Within r²SCAN+D3(BJ), InS (I4/mmm) is found to have a total energy with respect to the Pnnm structure of 26.58 meV/atom.